At the r2SCAN+SOC level, Bi2Pt2O7 (Fd-3m) shows a depth of the split-off band below the valence-band maximum of 0.38 eV, a hole-band spin splitting of 0.00 meV, a spin-splitting coefficient α$_{VB}$ of 0.00 eV Å, a conduction-band spin splitting of 0.00 meV and a CB spin-splitting coefficient α of 0.00 eV Å. At the r2SCAN+SOC level, NaAg$_3$HfSe$_4$ (P-43m, cubic) shows a depth of the split-off band below the valence-band maximum of 0.059 eV, a hole-band spin splitting of 0.00 meV and a conduction-band spin splitting of 0.00 meV. According to r2SCAN+SOC, Ba$_2$ZrSe$_2$S$_2$ (I4/mmm, tetragonal) has a depth of the split-off band below the valence-band maximum of 0.36 eV, a hole-band spin splitting of 0.00 meV, a spin-splitting coefficient α$_{VB}$ of 0.00 eV Å, a conduction-band spin splitting of 0.00 meV and a CB spin-splitting coefficient α of 0.00 eV Å. At the r2SCAN+SOC level, MgHfN2 (I41/amd) shows a depth of the split-off band below the valence-band maximum of 0.16 eV, a hole-band spin splitting of 0.00 meV, a spin-splitting coefficient α$_{VB}$ of 0.00 eV Å, a conduction-band spin splitting of 0.00 meV and a CB spin-splitting coefficient α of 0.00 eV Å. At the r2SCAN+SOC level, SrBeAsH (P3m1, trigonal) shows a depth of the split-off band below the valence-band maximum of 0.24 eV, a hole-band spin splitting of 54 meV, a spin-splitting coefficient α$_{VB}$ of 0.70 eV Å, a conduction-band spin splitting of 0.00 meV and a CB spin-splitting coefficient α of 0.08 eV Å. At the r2SCAN+SOC level, Hg3CdS4 (I-42m) shows a depth of the split-off band below the valence-band maximum of 0.072 eV, a hole-band spin splitting of 0.00 meV and a conduction-band spin splitting of 0.00 meV. According to r2SCAN+SOC, NaSrHfSbO$_6$ (F-43m, cubic) has a depth of the split-off band below the valence-band maximum of 0.018 eV, a hole-band spin splitting of 0.00 meV and a conduction-band spin splitting of 0.00 meV. At the r2SCAN+SOC level, ordered Mg$_{0.5}$Hg$_{0.5}$Se (Pna2$_1$, orthorhombic) shows a depth of the split-off band below the valence-band maximum of 0.30 eV, a hole-band spin splitting of 0.00 meV, a conduction-band spin splitting of 0.00 meV and a CB spin-splitting coefficient α of 0.07 eV Å. According to r2SCAN+SOC, BaCaZnAs2 (Cmc21) has a depth of the split-off band below the valence-band maximum of 0.26 eV, a hole-band spin splitting of 8 meV, a spin-splitting coefficient α$_{VB}$ of 0.38 eV Å, a conduction-band spin splitting of 0.00 meV and a CB spin-splitting coefficient α of 0.05 eV Å.